Simulation summary

When Ba2ThHfO6 (R-3) is calculated with DFT (r2SCAN), the cell volume (hexagonal axes) is 492.6 Å³, the number of formula units Z is 3 and the volume per atom is 16.42 Å³.
We ran DFT (PBE) on NaCl-type CdSe and found that its cell volume is 189.4 Å³, its number of atoms in the cell is 8 and its volume per atom is 23.67 Å³.